First-principles data

natrolite (Na₂Al₂Si₃O₁₀·2H₂O) / r²SCAN, of the electrons alone, at long wavelengths / refractive index: 1.484 / birefringence: 0.012 [experiment: refractive index 1.48 (natrolite, at 589 nm), size of the birefringence 0.012 (natrolite, single crystal, at 589 nm)]
NaHoTi₂O₆ [Pbcm] / r²SCAN, of the electrons alone, at long wavelengths / refractive index: 2.282 / birefringence: 0.069
CsVWO₆ [P1] / r²SCAN, of the electrons alone, at long wavelengths / refractive index: 2.227 / birefringence: 0.109
RbLi₂AcF₆ [P4/mmm] / r²SCAN, of the electrons alone, at long wavelengths / refractive index: 1.548 / birefringence: 0.036
zinc selenocyanate (Zn(SeCN)₂) [P2₁2₁2₁] / r²SCAN, of the electrons alone, at long wavelengths / refractive index: 1.782 / birefringence: 0.286
double perovskite Sr2AlTaO6 [Fm-3m] / r²SCAN, of the electrons alone, at long wavelengths / refractive index: 2.004 / birefringence: 0.000
Cu₂P₂SeS [Cc] / r²SCAN, of the electrons alone / refractive index: 3.548 / birefringence: 0.129
sodium hexafluoroarsenate (NaAsF₆) [R3] / r²SCAN, of the electrons alone, at long wavelengths / refractive index: 1.322 / birefringence: 0.001
lead(II) sulfide (PbS) [Cmcm] / r²SCAN, of the electrons alone, at long wavelengths / refractive index: 3.374 / birefringence: 0.726 [experiment: PbS (galena, Fm-3m): refractive index 4.3 (single crystal, absorbing crystal)]
KIn(OH)4 [C2] / r²SCAN, of the electrons alone, at long wavelengths / refractive index: 1.662 / birefringence: 0.013